At the r²SCAN+U level, RuFeY2O7 (Imma, No. 74) shows a per-atom electron population of the occupied Y(4d) states of 1.1, an occupied Y 4d band center relative to the Fermi level of -4.16 eV, a per-atom electron population of the occupied Fe(3d) states of 5.6, an occupied Fe 3d band center relative to the Fermi level of -6.45 eV, a per-atom electron population of the occupied Ru(4d) states of 5.5 and an occupied Ru 4d band center relative to the Fermi level of -4.87 eV. At the r²SCAN with HSE06 band edges level, a substitutional Sr impurity at the Rb site (Sr(Rb)) in RbMoO6I (Pna2_1, No. 33) (chemical potentials set by the host's decomposition products) (remark: further charges may be stable) shows a formation energy ΔE_f with the Fermi level at the center of the bandgap of 1.25 eV. At the r2SCAN level, GaIrLa3 (C2/m, No. 12) shows a plasma frequency of 2.20 eV, a r.m.s. Fermi speed of 2.38 ×10⁵ m/s, a ρ_0λ product of 26.4 ×10⁻¹⁶ Ω m², a smallest principal plasma frequency of 1.89 eV, a largest principal plasma frequency of 2.38 eV and an electrical resistivity times electron mean free path (ρ·λ) for transport along the best axis of 23.9 ×10⁻¹⁶ Ω m². According to r2SCAN, KBaAu2H6 (C2/c) has a lightness (L*) of 44, an a* of 2, a b* value of -15 and a C*_ab of 15. According to r2SCAN, ZrHfN2 (P6_3/mmc, No. 194) has a ħω_p (intraband, unscreened) of 1.69 eV, a smallest principal Drude plasma energy ħω_p of 1.31 eV, a lowest bulk plasmon energy of 3.18 eV, an onset of interband transitions of 0.40 eV, an extent of the optically clear region above the plasmon energy of 0.00 eV and a Q_LSP (−ε′/ε″) at 633 nm of 0.02. At the r²SCAN+rVV10 level, BiPbCs2 (Pbcm, No. 57) shows a d_NN(Pb–Bi) of 3.10 Å and a d_NN(Cs–Bi) of 3.85 Å. At the SevenNet-l3i5 (machine-learned potential) level, InCr6P (Pm-3, No. 200) (constrained to the Cr6AlP lattice) shows a Hill-averaged shear modulus G_H of 82.63 GPa, a polycrystalline Young's modulus (Hill) of 231.4 GPa, an elastic stiffness constant C11 of 585.5 GPa, an elastic stiffness constant C12 of 288.5 GPa, an elastic stiffness constant C44 of 54.61 GPa and a Hill-averaged Poisson ratio of 0.401. At the r²SCAN with HSE06 band edges level, O vacancy in SrLu2O4 (Pnma) (site 4c at 0.48 0.25 0.28) (remark: further charges may be stable) shows a transition level ε(2+/1+) measured from the VBM of 2.82 eV, a transition level ε(2+/1+) measured down from the CBM of 2.48 eV, a transition level ε(1+/0) measured from the VBM of 4.00 eV and a transition level ε(1+/0) measured down from the CBM of 1.30 eV. According to r2SCAN, MgLa2O4 (Cmce, No. 64) has a high-frequency dielectric constant of 4.45, an ionic dielectric constant of 30.5, a n of 2.11, a birefringence δ of 0.113, a below-bandgap Fresnel reflectance of 0.127 and a high-frequency polarizability α_∞ of 12.3 Å³ per formula unit. At the HSE06 level, orthorhombic W3Sc2O12 shows a calculated min. direct gap of 5.87 eV and a calculated band gap with SOC of 5.76 eV. At the r²SCAN+U level, FeZnGe2O6 (C2/c, No. 15) shows a zz component of the Ge electric-field-gradient tensor in its principal axis system of -9.63 ×10²¹ V/m², an EFG asymmetry parameter η at the Ge site of 0.38, an absolute value of the nuclear quadrupole coupling constant of germanium of 45.6 MHz and a highest ν_NQR(Ge) of 7.52 MHz. According to MVS, Zr2AuC (Cmcm) has a N(E) within ~0.2 eV of E_F of 0.535 states/eV per atom. At the r2SCAN level, MoScSi (Pnma, No. 62) shows a cell volume per atom of 16.9 Å³/atom. At the HSE06 level, FrIO3 (R3m, No. 160) shows a calculated E_gap of 4.43 eV. According to r²SCAN+rVV10, MnBa3S5 (I4/mcm, No. 140) has a hole eff. mass (ab plane) of 5.0 m₀ and a m_h* (∥ c) of 0.94 m₀. At the r2SCAN level, Zr2O9As2 (Cmce, No. 64) shows a zz component of the Zr electric-field-gradient tensor in its principal axis system of -11.0 ×10²¹ V/m², an EFG asymmetry parameter η at the Zr site of 0.09, an absolute value of the nuclear quadrupole coupling constant of zirconium of 46.8 MHz, a highest ν_NQR(Zr) of 14.0 MHz, a zz component of the As electric-field-gradient tensor in its principal axis system of 6.98 ×10²¹ V/m² and an EFG asymmetry parameter η at the As site of 0.47. At the r²SCAN+rVV10 level, Cu2GaAlTe4 (I-4) (at 600 K) shows a κ_L of 5.2 W/(m·K), a lattice thermal conductivity without isotope scattering of 5.3 W/(m·K), a lattice thermal conductivity at a grain size of 100 nm of 2.6 W/(m·K), a thermal diffusivity of the lattice of 3.5 mm²/s, a volumetric heat capacity at constant volume of 1.52 MJ/(m³ K) and a heat-capacity-weighted relative anharmonic linewidth (% of phonon frequency) of 3.1. At the rVV10 level, VPt3Se4Te4 (P3m1) (spins alternating (0001) planes) shows a magnetic moment per atom of 0.00 μ_B/atom. At the r²SCAN+rVV10 level, VPdSe5 (Cmcm, No. 63) shows a zz component of the V electric-field-gradient tensor in its principal axis system of -2.93 ×10²¹ V/m², an EFG asymmetry parameter η at the V site of 0.05, an absolute value of the nuclear quadrupole coupling constant of vanadium of 3.69 MHz and a highest ν_NQR(V) of 0.790 MHz. At the r2SCAN level, Ru3LuB2 (P6/mmm, No. 191) shows an E_f of -0.51 eV atom⁻¹. According to r²SCAN+rVV10, BaCsAsSe4 (P2_1/m, No. 11) has an average partial charge on cesium by Bader partitioning of 0.82 e, an average partial charge on barium by Bader partitioning of 1.47 e, an average partial charge on arsenic by Bader partitioning of 0.65 e and an average partial charge on selenium by Bader partitioning of -0.73 e. At the HSE06 level, IrCr2FeO8 (Cmmm, No. 65) shows a largest unsigned sphere-projected magnetic moment among iron sites of 3.99 μ_B, a largest unsigned sphere-projected magnetic moment among chromium sites of 1.78 μ_B, a largest unsigned sphere-projected magnetic moment among iridium sites of 0.83 μ_B and a largest unsigned sphere-projected magnetic moment among oxygen sites of 0.26 μ_B. According to r2SCAN, Li2C2 (Immm, No. 71) has a shear elastic modulus of 30 GPa and a Young's modulus of 74 GPa. At the r2SCAN level, the (001) face of ZrHf4C5 (I4/m, No. 87) shows a surface formation energy of 1.84 J/m².